monoclinic Ti<sub>3</sub>NbC in C2/m; r²SCAN; reflectivity at 450 nm: 50 %; reflectivity at 550 nm: 54 %; reflectivity at 633 nm: 56 %; reflectivity at 650 nm: 56 %